formula; space group; functional; result
Sr-Mg-Pd compound SrMgPd; No. 62; r2SCAN; "resistivity at 300 K (a) 13 μΩ cm; resistivity at 300 K (b) 11 μΩ cm; resistivity at 300 K (c) 18 μΩ cm"
RhPtSb2; P-3m1; PBEsol+SOC; "resistivity at 300 K (a) 20 μΩ cm; resistivity at 300 K (c) 29 μΩ cm"
titanium copper phosphide TiCu₂P; No. 141; r2SCAN; "resistivity at 300 K (a) 35 μΩ cm; resistivity at 300 K (c) 51 μΩ cm"